| Compound | Method | Spin moment of Ni [μB] |
|---|---|---|
| gamma-Ni31Si12 | PBE | 0.00 |